Computed values

Calculations on CaGd2O4 (Fd-3m) with r2SCAN (on a learned potential's structures, which DFT didn't relax again where its forces were small, with any size correction from that potential's own relaxations) yield a migration barrier for interstitial H along the easiest path of 0.55 eV.